| Compound | Space group | Theory | Result |
|---|---|---|---|
| PbSn | I-4m2, tetragonal | r2SCAN meta-GGA | cell volume V (4 atoms) 119.9 Å³; volume per atom 29.97 Å³ |
| Au8Cu2Pd3 | P2/m, monoclinic | r2SCAN meta-GGA | unit cell volume (13 atoms) 213.5 Å³ |
| In2S3 (indium sulphide) | R-3m, rhombohedral | DFT-LDA | conventional cell volume (hexagonal axes, 15 atoms) 318.7 Å³ |
| KLi2RbTe2 | P4mm, tetragonal | r2SCAN meta-GGA | volume of the unit cell 188.6 Å³; number of atoms in the cell 6; volume per atom 31.43 Å³ |
| portlandite (hydrated lime) | - | vdW-DF-cx | unit cell volume (Z = 1) 53.10 Å³ |
| In2O7Ti2 | C2/m, monoclinic | DFT (PBEsol) | unit cell volume 300.5 Å³; number of formula units Z 2 |
| telluronevskite (Bi3Se2Te) | P-3m1, trigonal | r2SCAN+rVV10 | volume of the unit cell (Z = 2) 380.3 Å³ |
| In7O32V8Zr | C2/m, monoclinic | DFT (PBEsol) | unit cell volume 1308 Å³; number of formula units Z 2 |
| Ni2Si | Pnma | DFT (PBE) | unit cell volume 132.5 Å³; number of atoms in the cell 12 |
| MoPdSe4 | P21/c, monoclinic | SG4 | unit cell volume (Z = 2) 225.9 Å³ |
| GaIrTaTc | P42/mmc, tetragonal | PET-OMAD-S (machine-learned potential) | unit-cell volume (Z = 2) 118.0 Å³; volume per atom 14.74 Å³ |
| chalcopyrite copper aluminium diselenide | I-42d, tetragonal | DFT (PBEsol) | unit cell volume 341.0 Å³; number of atoms in the cell 16; volume per atom 21.31 Å³ |
| GeO4Si | C2221, orthorhombic | MACE-MPA-0 (machine-learned potential) | cell volume 376.2 Å³; number of formula units Z 4; volume per atom 15.67 Å³ |
| CuMoNb2 | P4/mmm, tetragonal | r2SCAN-L | volume of the unit cell 64.15 Å³; number of atoms in the cell 4 |
| MoReS4 | Pmmn | HSE06+D3(BJ) | conventional cell volume (Z = 2) 197.8 Å³ |
| Sb2O5 (diantimony pentoxide) | C2/c, monoclinic | SCAN | unit cell volume 323.1 Å³; number of atoms in the cell 28 |
| marcasite FeTe2 | Pnnm | r2SCAN meta-GGA | volume of the unit cell (6 atoms) 127.1 Å³ |
| CoNPdSr2 | P4/mmm, tetragonal | SevenNet-0 (machine-learned potential) | volume of the unit cell 104.9 Å³; number of atoms in the cell 5 |
| As2NaTa | I-42d, tetragonal | rSCAN | volume of the conventional unit cell 469.6 Å³; number of formula units Z 4 |
| Ag3AsO4 (silver orthoarsenate) | P-43n, cubic | SevenNet-l3i5 (machine-learned potential) | cell volume V (16 atoms) 243.7 Å³ |
| O6Pt2Ti | P21212, orthorhombic | r2SCAN+U | unit cell volume (18 atoms) 192.6 Å³ |
| Mn3PtN | P4/mmm | r2SCAN meta-GGA | volume of the conventional unit cell 64.95 Å³; number of atoms in the cell 5 |
| AgF6Rb2Ru | Fm-3m, cubic | DFT (PBEsol) | cell volume V 655.2 Å³; number of formula units Z 4; volume per atom 16.38 Å³ |
| PrPtSi | P63/mmc, hexagonal | DFT (PBE) | unit cell volume (Z = 2) 132.2 Å³ |